DFT results

compound & space group & theory & result \\
\hline
monoclinic Ca$_2$Li$_3$Se$_6$U & No. 12 & r2SCAN shifted to the HSE06 gap & principal refractive index at 589 nm (axis nearly normal to the ab plane) 2.63; real part of the refractive index for E ∥ b at 589 nm 2.64; refractive index at 589 nm in a direction 9° from the a axis 2.65 \\
rhombohedral Co$_5$MgTi$_4$ & No. 166 & DFT (r2SCAN) & atomic volume 13 Å^3/atom \\